Computed values

We ran DFT-PBEsol on La3NiSi3 (Imm2) and found that its cell volume V is 315.8 Å³ and its number of formula units Z is 2.